Calculated properties

GeIn₂S₄ (Pnma), holes / r2SCAN with spin–orbit coupling (remark: The undoped crystal's own electrons and holes change the coefficient by 10 μV/K or more up to 10¹⁸ per cm³ at 900 K, and the second set's often at heavier doping and lower temperature too. Those values hang on the gap, and on giving electrons and holes the same relaxation time. r2SCAN usually makes a gap too narrow. HSE06 gives these bands a gap of 1.30 eV) / peak τ-scaled power factor σS²/τ at 300 K: 5.6 ×10¹⁰ W/(m K² s) / peak τ-scaled power factor σS²/τ at 600 K: 14 ×10¹⁰ W/(m K² s) / peak τ-scaled power factor σS²/τ at 900 K: 18 ×10¹⁰ W/(m K² s)
potassium metatitanate (Cmcm), CB electrons / HSE06 with spin–orbit coupling / peak τ-scaled power factor σS²/τ at 300 K: 7.5 ×10¹⁰ W/(m K² s) / peak τ-scaled power factor σS²/τ at 600 K: 18 ×10¹⁰ W/(m K² s) / peak τ-scaled power factor σS²/τ at 900 K: 24 ×10¹⁰ W/(m K² s)
Au₂CaO₄ (I4₁/a), holes / r2SCAN with spin–orbit coupling / peak τ-scaled power factor σS²/τ at 300 K: 9.3 ×10¹⁰ W/(m K² s) / peak τ-scaled power factor σS²/τ at 600 K: 20 ×10¹⁰ W/(m K² s) / peak τ-scaled power factor σS²/τ at 900 K: 25 ×10¹⁰ W/(m K² s)
zinc tungstate (C2/c), CB electrons / HSE06 with spin–orbit coupling / peak τ-scaled power factor σS²/τ at 300 K: 9.5 ×10¹⁰ W/(m K² s) / peak τ-scaled power factor σS²/τ at 600 K: 23 ×10¹⁰ W/(m K² s) / peak τ-scaled power factor σS²/τ at 900 K: 30 ×10¹⁰ W/(m K² s)
Ti9SnO20 (C2/m), holes / HSE06 with spin–orbit coupling / peak τ-scaled power factor σS²/τ at 300 K: 5.8 ×10¹⁰ W/(m K² s) / peak τ-scaled power factor σS²/τ at 600 K: 14 ×10¹⁰ W/(m K² s) / peak τ-scaled power factor σS²/τ at 900 K: 22 ×10¹⁰ W/(m K² s)
Ba₅Cd₂O₂Sb₄ (C2/m), holes / r2SCAN with spin–orbit coupling (remark: The undoped crystal's own electrons and holes change the coefficient by 10 μV/K or more up to 10¹⁸ per cm³ at 300 K, up to 10²⁰ at 600 K and up to 10²⁰ at 900 K, and the second set's often at heavier doping and lower temperature too. Those values, of which some even have their sign reversed, hang on the gap, and on giving electrons and holes the same relaxation time. r2SCAN usually makes a gap too narrow. HSE06 gives these bands a gap of 0.37 eV) / peak τ-scaled power factor σS²/τ at 300 K: 4.7 ×10¹⁰ W/(m K² s) / peak τ-scaled power factor σS²/τ at 600 K: 8.8 ×10¹⁰ W/(m K² s) / peak τ-scaled power factor σS²/τ at 900 K: 12 ×10¹⁰ W/(m K² s)
Ge₂N₆Sr₅ (C2/c), CB electrons / r2SCAN with spin–orbit coupling / peak τ-scaled power factor σS²/τ at 300 K: 2.2 ×10¹⁰ W/(m K² s) / peak τ-scaled power factor σS²/τ at 600 K: 6.1 ×10¹⁰ W/(m K² s) / peak τ-scaled power factor σS²/τ at 900 K: 10 ×10¹⁰ W/(m K² s)
3R-MoS2 (R3m), holes / HSE06 with spin–orbit coupling / peak τ-scaled power factor σS²/τ at 300 K: 3.5 ×10¹⁰ W/(m K² s) / peak τ-scaled power factor σS²/τ at 600 K: 9.8 ×10¹⁰ W/(m K² s) / peak τ-scaled power factor σS²/τ at 900 K: 21 ×10¹⁰ W/(m K² s)
Hg₂S₃Zn (Cmc2₁), holes / r2SCAN with spin–orbit coupling (remark: The undoped crystal's own electrons and holes change the coefficient by 10 μV/K or more up to 10¹⁸ per cm³ at 600 K and up to 10¹⁹ at 900 K, and the second set's often at heavier doping and lower temperature too. Those values, of which some even have their sign reversed, hang on the gap, and on giving electrons and holes the same relaxation time. r2SCAN usually makes a gap too narrow. HSE06 gives these bands a gap of 1.25 eV) / peak τ-scaled power factor σS²/τ at 300 K: 8.1 ×10¹⁰ W/(m K² s) / peak τ-scaled power factor σS²/τ at 600 K: 27 ×10¹⁰ W/(m K² s) / peak τ-scaled power factor σS²/τ at 900 K: 46 ×10¹⁰ W/(m K² s)
Sr2Ca2Bi2S (I4/mmm), holes / r2SCAN with spin–orbit coupling (remark: The undoped crystal's own electrons and holes change the coefficient by 10 μV/K or more up to 10¹⁸ per cm³ at 900 K, and the second set's often at heavier doping and lower temperature too. Those values hang on the gap, and on giving electrons and holes the same relaxation time. r2SCAN usually makes a gap too narrow) / peak τ-scaled power factor σS²/τ at 300 K: 3.6 ×10¹⁰ W/(m K² s) / peak τ-scaled power factor σS²/τ at 600 K: 11 ×10¹⁰ W/(m K² s) / peak τ-scaled power factor σS²/τ at 900 K: 19 ×10¹⁰ W/(m K² s)
LAO (I4/mcm), CB electrons / r2SCAN with spin–orbit coupling / peak τ-scaled power factor σS²/τ at 300 K: 3.1 ×10¹⁰ W/(m K² s) / peak τ-scaled power factor σS²/τ at 600 K: 8.2 ×10¹⁰ W/(m K² s) / peak τ-scaled power factor σS²/τ at 900 K: 14 ×10¹⁰ W/(m K² s)
PSbZr₂ (P6₃/mmc), holes / HSE06 with spin–orbit coupling / peak τ-scaled power factor σS²/τ at 300 K: 0.90 ×10¹⁰ W/(m K² s) / peak τ-scaled power factor σS²/τ at 600 K: 2.3 ×10¹⁰ W/(m K² s) / peak τ-scaled power factor σS²/τ at 900 K: 2.8 ×10¹⁰ W/(m K² s)
FPtS₄ (P-1), holes / HSE06 with spin–orbit coupling / max. power factor/τ (Seebeck magnitude ≥ 100 μV/K, T = 300 K): 9.1 ×10¹⁰ W/(m K² s)
ilmenite cadmium titanate, CB electrons / r2SCAN with spin–orbit coupling / peak τ-scaled power factor σS²/τ at 300 K: 23 ×10¹⁰ W/(m K² s) / peak τ-scaled power factor σS²/τ at 600 K: 38 ×10¹⁰ W/(m K² s) / peak τ-scaled power factor σS²/τ at 900 K: 42 ×10¹⁰ W/(m K² s)
Se₂Te (P2₁), holes / HSE06 with spin–orbit coupling / max. power factor/τ (Seebeck magnitude ≥ 100 μV/K, T = 300 K): 11 ×10¹⁰ W/(m K² s)
CuPS₃Tl (P2₁/c), CB electrons / HSE06 with spin–orbit coupling / max. power factor/τ (Seebeck magnitude ≥ 100 μV/K, T = 300 K): 2.9 ×10¹⁰ W/(m K² s) / max. power factor/τ (Seebeck magnitude ≥ 100 μV/K, T = 600 K): 13 ×10¹⁰ W/(m K² s)
F₅GaGe (Immm), holes / r2SCAN with spin–orbit coupling / peak τ-scaled power factor σS²/τ at 300 K: 16 ×10¹⁰ W/(m K² s) / peak τ-scaled power factor σS²/τ at 600 K: 31 ×10¹⁰ W/(m K² s) / peak τ-scaled power factor σS²/τ at 900 K: 40 ×10¹⁰ W/(m K² s)
Ca₃Lu₄O₉ (R3), CB electrons / HSE06 with spin–orbit coupling / peak τ-scaled power factor σS²/τ at 300 K: 2.7 ×10¹⁰ W/(m K² s) / peak τ-scaled power factor σS²/τ at 600 K: 7.3 ×10¹⁰ W/(m K² s) / peak τ-scaled power factor σS²/τ at 900 K: 13 ×10¹⁰ W/(m K² s)
Cu2CdSiSe4 (I-42m), holes / r2SCAN with spin–orbit coupling (remark: The undoped crystal's own electrons and holes change the coefficient by 10 μV/K or more up to 10¹⁹ per cm³ at 900 K, and the second set's often at heavier doping and lower temperature too. Those values hang on the gap, and on giving electrons and holes the same relaxation time. r2SCAN usually makes a gap too narrow. HSE06 gives these bands a gap of 1.45 eV) / peak τ-scaled power factor σS²/τ at 300 K: 18 ×10¹⁰ W/(m K² s) / peak τ-scaled power factor σS²/τ at 600 K: 55 ×10¹⁰ W/(m K² s) / peak τ-scaled power factor σS²/τ at 900 K: 81 ×10¹⁰ W/(m K² s)
boron nitride (P-6m2), holes / HSE06 with spin–orbit coupling / peak τ-scaled power factor σS²/τ at 300 K: 27 ×10¹⁰ W/(m K² s) / peak τ-scaled power factor σS²/τ at 600 K: 59 ×10¹⁰ W/(m K² s) / peak τ-scaled power factor σS²/τ at 900 K: 91 ×10¹⁰ W/(m K² s)
rock-salt NaF (Fm-3m), electrons / HSE06 with spin–orbit coupling / peak τ-scaled power factor σS²/τ at 300 K: 3.2 ×10¹⁰ W/(m K² s) / peak τ-scaled power factor σS²/τ at 600 K: 8.9 ×10¹⁰ W/(m K² s) / peak τ-scaled power factor σS²/τ at 900 K: 16 ×10¹⁰ W/(m K² s)
Lu2Si2O7 (C2/m), holes / r2SCAN with spin–orbit coupling / peak τ-scaled power factor σS²/τ at 300 K: 13 ×10¹⁰ W/(m K² s) / peak τ-scaled power factor σS²/τ at 600 K: 19 ×10¹⁰ W/(m K² s) / peak τ-scaled power factor σS²/τ at 900 K: 19 ×10¹⁰ W/(m K² s)
tristrontium aluminate (I4/mmm), CB electrons / r2SCAN with spin–orbit coupling / peak τ-scaled power factor σS²/τ at 300 K: 7.3 ×10¹⁰ W/(m K² s) / peak τ-scaled power factor σS²/τ at 600 K: 19 ×10¹⁰ W/(m K² s) / peak τ-scaled power factor σS²/τ at 900 K: 30 ×10¹⁰ W/(m K² s)
Cu₄HfS₄ (I-42m), CB electrons / r2SCAN with spin–orbit coupling / peak τ-scaled power factor σS²/τ at 300 K: 8.4 ×10¹⁰ W/(m K² s) / peak τ-scaled power factor σS²/τ at 600 K: 21 ×10¹⁰ W/(m K² s) / peak τ-scaled power factor σS²/τ at 900 K: 38 ×10¹⁰ W/(m K² s)
Ag2HgGeTe3S (Cm), holes / r2SCAN with spin–orbit coupling (remark: The undoped crystal's own electrons and holes change the coefficient by 10 μV/K or more up to 10¹⁹ per cm³ at 600 K and up to 10²⁰ at 900 K, and the second set's often at heavier doping and lower temperature too. Those values, of which some even have their sign reversed, hang on the gap, and on giving electrons and holes the same relaxation time. r2SCAN usually makes a gap too narrow. HSE06 gives these bands a gap of 0.62 eV) / max. power factor/τ (Seebeck magnitude ≥ 100 μV/K, T = 300 K): 6.2 ×10¹⁰ W/(m K² s)
glauberite (sodium calcium sulfate), CB electrons / r2SCAN with spin–orbit coupling / peak τ-scaled power factor σS²/τ at 300 K: 3.1 ×10¹⁰ W/(m K² s) / peak τ-scaled power factor σS²/τ at 600 K: 8.5 ×10¹⁰ W/(m K² s) / peak τ-scaled power factor σS²/τ at 900 K: 15 ×10¹⁰ W/(m K² s)
Dy2O2Te (I4/mmm), electrons / r2SCAN with spin–orbit coupling (remark: The undoped crystal's own electrons and holes change the coefficient by 10 μV/K or more up to 10¹⁸ per cm³ at 900 K, and the second set's often at heavier doping and lower temperature too. Those values hang on the gap, and on giving electrons and holes the same relaxation time. r2SCAN usually makes a gap too narrow. In the DFT code and without spin-orbit coupling, HSE06 gives these bands a gap of 1.68 eV) / peak τ-scaled power factor σS²/τ at 300 K: 11 ×10¹⁰ W/(m K² s) / peak τ-scaled power factor σS²/τ at 600 K: 22 ×10¹⁰ W/(m K² s) / peak τ-scaled power factor σS²/τ at 900 K: 33 ×10¹⁰ W/(m K² s)
Bi₂MgO₄ (C2/m), CB electrons / HSE06 with spin–orbit coupling / peak τ-scaled power factor σS²/τ at 300 K: 4.0 ×10¹⁰ W/(m K² s) / peak τ-scaled power factor σS²/τ at 600 K: 13 ×10¹⁰ W/(m K² s) / peak τ-scaled power factor σS²/τ at 900 K: 27 ×10¹⁰ W/(m K² s)
AlGa₇O₁₂ (P-1), CB electrons / r2SCAN with spin–orbit coupling / peak τ-scaled power factor σS²/τ at 300 K: 2.2 ×10¹⁰ W/(m K² s) / peak τ-scaled power factor σS²/τ at 600 K: 6.1 ×10¹⁰ W/(m K² s) / peak τ-scaled power factor σS²/τ at 900 K: 11 ×10¹⁰ W/(m K² s)
PdSiTi (Pnma), CB electrons / r2SCAN with spin–orbit coupling (remark: The undoped crystal's own electrons and holes change the coefficient by 10 μV/K or more up to 10²⁰ per cm³ at 300 K, up to 10²¹ at 600 K and up to 10²¹ at 900 K, and the second set's often at heavier doping and lower temperature too. Those values, of which some even have their sign reversed, hang on the overlap, and on giving electrons and holes the same relaxation time. HSE06 gives these bands no gap) / peak τ-scaled power factor σS²/τ at 300 K: 4.9 ×10¹⁰ W/(m K² s) / peak τ-scaled power factor σS²/τ at 600 K: 9.8 ×10¹⁰ W/(m K² s) / peak τ-scaled power factor σS²/τ at 900 K: 4.9 ×10¹⁰ W/(m K² s)
hexagonal rubidium zinc fluoride, CB electrons / r2SCAN with spin–orbit coupling / peak τ-scaled power factor σS²/τ at 300 K: 2.7 ×10¹⁰ W/(m K² s) / peak τ-scaled power factor σS²/τ at 600 K: 8.4 ×10¹⁰ W/(m K² s) / peak τ-scaled power factor σS²/τ at 900 K: 15 ×10¹⁰ W/(m K² s)
P₃SbSn₂Zn₂ (C2), CB electrons / r2SCAN with spin–orbit coupling (remark: The undoped crystal's own electrons and holes change the coefficient by 10 μV/K or more up to 10¹⁸ per cm³ at 900 K, and the second set's often at heavier doping and lower temperature too. Those values hang on the gap, and on giving electrons and holes the same relaxation time. r2SCAN usually makes a gap too narrow. HSE06 gives these bands a gap of 1.00 eV) / peak τ-scaled power factor σS²/τ at 300 K: 11 ×10¹⁰ W/(m K² s) / peak τ-scaled power factor σS²/τ at 600 K: 41 ×10¹⁰ W/(m K² s) / peak τ-scaled power factor σS²/τ at 900 K: 76 ×10¹⁰ W/(m K² s)